First-principles data

Calculations on iridium(III) fluoride (IrF$_{3}$) (space group R$\bar{3}$c) with HSE06+BSE yield an energy of the lowest bright exciton of 2.935 eV. With G0W0+BSE, we obtain for ruthenium(VIII) oxide (RuO$_{4}$) (space group C2/c) (pressure: 1.5 GPa) an energy of the lowest bright exciton of 3.725 eV. With HSE06+BSE, we obtain for Rb2PdH4 (space group I4/mmm) an energy of the lowest bright exciton of 2.649 eV. With HSE06+BSE, we obtain for PdSrO$_{3}$ (space group P6$_{3}$/mmc) an energy of the lowest bright exciton of 3.025 eV.